{"formula": "AuC2Zr3", "sg": "No. 194", "xc": "DFT-r2SCAN", "Young modulus [GPa]": 189, "Poisson coefficient": 0.31, "calculated density [g/cm³]": 8.71, "bulk modulus under hydrostatic loading [GPa]": 167}
{"formula": "lorándite AsS2Tl", "case": "on the r2SCAN+rVV10 structure", "xc": "G0W0 and the Wannier-Mott model, for the lowest exciton, which may be dark or indirect", "remark": "estimated for the indirect exciton, with the direct one at 2.49 eV, and with the binding by the Wannier–Mott model", "calculated optical energy gap [eV]": 2.31, "observed": "band gap 1.8 eV (lorandite)"}
{"formula": "B2CrIr5Mg2", "sg": "No. 127", "xc": "DFT-r2SCAN", "principal component of the electric field gradient at the magnesium site [×10²¹ V/m²]": -0.38, "Mg quadrupolar coupling constant C_Q (absolute value) [MHz]": 1.84, "highest pure quadrupole resonance frequency of magnesium [MHz]": 0.548, "principal component of the electric field gradient at the chromium site [×10²¹ V/m²]": -2.29, "η_Q(Cr)": 0.00}
{"formula": "CaLa3Mg2", "sg": "No. 123", "xc": "DFT-r2SCAN", "⟨V_Bader⟩(Ca) [Å3]": 23.0, "⟨V_Bader⟩(La) [Å3]": 38.9, "⟨V_Bader⟩(Mg) [Å3]": 31.7}
{"formula": "Ba2O7Si2Zn", "sg": "No. 15", "case": "Al_Si", "xc": "r2SCAN with HSE06 band edges", "remark": "further charges may be stable", "number of singly occupied orbitals in the 0 charge state": 1, "number of singly occupied orbitals in the -1 charge state": 0.00}
{"formula": "BiO4Y", "sg": "No. 13", "xc": "DFT-r2SCAN", "remark": "doubtful", "harmonic mean of the directional hole effective masses [m_e]": 2.468}
{"formula": "SbSc3Se2", "sg": "No. 164", "xc": "DFT-r2SCAN", "bulk modulus [GPa]": 80}
{"formula": "AlFeGd3S7", "sg": "No. 173", "case": "at 300 K", "xc": "DFT-r2SCAN", "50% quantile of the κ_L-weighted phonon frequency distribution [cm^-1]": 31, "90% quantile of the κ_L-weighted phonon frequency distribution [cm^-1]": 130}
{"formula": "B6O18Pb8Zn", "sg": "No. 148", "xc": "DFT-r2SCAN", "largest phonon frequency in the Brillouin zone [cm^-1]": 1309, "highest LO phonon frequency at Γ [cm^-1]": 1309, "average phonon frequency [cm^-1]": 424, "Debye temperature from the first moment of the phonon density of states [K]": 813, "widest phononic band gap [cm^-1]": 262, "phonon zero-point energy E_ZP [meV/atom]": 78.8}
{"formula": "CaCu5", "sg": "No. 155", "xc": "DFT-r2SCAN", "first-neighbor distance r(Cu–Cu) [Å]": 2.44, "d_NN(Ca–Cu) [Å]": 2.74}
{"formula": "scheelite-type potassium metaperiodate", "xc": "DFT-HSE06", "calculated E_g^dir [eV]": 4.45, "calculated band gap in the presence of spin-orbit coupling [eV]": 4.45, "calculated spin-orbit-corrected direct band-gap energy [eV]": 4.45}
{"formula": "InNaSe2", "sg": "No. 122", "xc": "DD-RSH-CAM with spin-orbit coupling", "offset of the lowest direct gap above the band gap calculated with DD-RSH-CAM [eV]": 0.00}
{"formula": "K2In", "sg": "P6/mmm", "xc": "LAK", "volume [Å³/atom]": 41.7}
{"formula": "Fe3GaNb2", "sg": "No. 194", "xc": "DFT-r2SCAN", "remark": "metallic, and in good metals electrons carry most of the heat", "Pugh ratio (K/G)": 1.89, "longitudinal sound velocity v_L [km/s]": 5.76, "transverse elastic wave velocity v_t [km/s]": 3.21, "mean sound velocity v_m [km/s]": 3.57, "characteristic Debye temperature Θ [K]": 442, "κ_L,min [W/m·K]": 1.2}
{"formula": "Ag5Cr2Cl12", "sg": "C2/m", "xc": "r2SCAN+U", "plasma frequency [eV]": 1.34, "rms Fermi velocity ⟨v_F²⟩^(1/2) [×10⁵ m/s]": 4.40, "bulk resistivity × electron mean free path [×10⁻¹⁶ Ω m²]": 119, "ħω_p,min [eV]": 0.09, "maximum plasma frequency [eV]": 2.30, "figure of merit ρλ along the optimal transport axis [×10⁻¹⁶ Ω m²]": 40.6}
{"formula": "Cu2SO4", "sg": "C2/c", "case": "at 300 K", "xc": "DFT-r2SCAN", "phononic part of the thermal conductivity for heat flow along the crystallographic a axis [W/m·K]": 1.0, "lattice thermal conductivity along the b axis [W/m·K]": 0.55}
{"formula": "CaMg2Ru", "sg": "No. 63", "xc": "DFT-r2SCAN", "width of the photon-energy range with hyperbolic dispersion [eV]": 0.00, "average interband ε₂ between 800 and 2500 nm": 35}
{"formula": "BaCu4O4", "sg": "No. 125", "xc": "DFT-HSE06", "calculated bandgap energy [eV]": 0.00}
{"formula": "silicon monophosphide", "sg": "No. 164", "xc": "r2SCAN+rVV10", "electron effective mass m_n* (density of states) [m_e]": 1.1, "effective DOS N_c (T = 300 K) [cm^-3]": 2.8e+19, "CB1–CB2 separation [eV]": 0.20, "hole effective mass [m_e]": 0.44, "m*_DOS,h [m_e]": 0.98, "effective valence band density of states (300 K) [cm^-3]": 2.4e+19}
{"formula": "amorphous Al0.6Mg0.4O1.3 on 4H-SiC", "xc": "DFT-r2SCAN", "remark": "a learned potential made the glass", "dielectric film density [g/cm³]": 2.862, "optical dielectric constant of the insulator": 2.675}
{"formula": "Cr3Rh", "sg": "No. 221", "xc": "DFT-r2SCAN", "remark": "without LO-TO splitting", "top zone-centre optical mode [cm^-1]": 314}
{"formula": "Li4NCl", "sg": "R-3m", "case": "electrons", "xc": "HSE06 + SOC", "S at carrier concentration 1e+18 cm⁻³ and T = 900 K [μV K⁻¹]": -634, "S at carrier concentration 1e+19 cm⁻³ and T = 900 K [μV K⁻¹]": -436, "S at carrier concentration 1e+20 cm⁻³ and T = 900 K [μV K⁻¹]": -245, "S at carrier concentration 1e+21 cm⁻³ and T = 900 K [μV K⁻¹]": -94}
{"formula": "Cu2MgRh", "sg": "No. 123", "xc": "DFT-r2SCAN", "N(E_F) [per eV per atom]": 0.53}
{"formula": "CNNb2", "sg": "No. 36", "case": "(110) facet, 12.4 Å film", "xc": "DFT-r2SCAN", "WF [eV]": 2.89}
{"formula": "Al6BaNi", "sg": "No. 123", "xc": "DFT-r2SCAN", "mean Bader effective charge Q_B of Ba [e]": 1.05, "mean Bader effective charge Q_B of Ni [e]": -2.72, "mean Bader effective charge Q_B of Al [e]": 0.28}
{"formula": "CaF2", "sg": "Pnma", "case": "at 300 K", "xc": "DFT-r2SCAN", "force from third-order IFCs as % of that from second-order IFCs at classical thermal displacements": 17, "percent 4-phonon contribution to τ⁻¹ of heat-carrying phonons": 16, "Wigner coherence term as a percentage of total κ_L": 23}
{"formula": "Ag6GeO4(SeO4)", "sg": "I41/amd", "xc": "DFT-r2SCAN", "interband absorption onset energy [eV]": 1.24, "solar absorptance α_s (opaque) [%]": 81, "visible light transmittance of a 10 nm film [%]": 77, "width of the photon-energy range with hyperbolic dispersion [eV]": 0.00, "average interband ε₂ between 800 and 2500 nm": 0.60}
{"formula": "3R-CuO2Y", "case": "V_Y", "xc": "DFT-HSE06", "(2-/3-) thermodynamic transition level above the valence band edge [eV]": 0.90, "(2-/3-) thermodynamic transition level below the conduction band edge [eV]": 3.01}
{"formula": "stannic selenite", "sg": "No. 14", "case": "holes", "xc": "HSE06 + SOC", "S at carrier concentration 1e+18 cm⁻³ and T = 900 K [μV K⁻¹]": 763, "S at carrier concentration 1e+19 cm⁻³ and T = 900 K [μV K⁻¹]": 565, "S at carrier concentration 1e+20 cm⁻³ and T = 900 K [μV K⁻¹]": 367, "S at carrier concentration 1e+21 cm⁻³ and T = 900 K [μV K⁻¹]": 176}
{"formula": "Ca2FeNi3P4", "sg": "No. 115", "xc": "r2SCAN + SOC", "magnetocrystalline anisotropy energy per unit volume [MJ/m³]": -0.69, "magnetic anisotropy energy (MAE) [meV per magnetic atom]": -0.63}
{"formula": "CsLiSrBr4", "sg": "P21/m", "xc": "DFT-HSE06", "calculated bandgap energy [eV]": 5.43}
{"formula": "zinc dioxide", "sg": "No. 205", "xc": "DFT-HSE06", "volume [Å³/atom]": 9.7}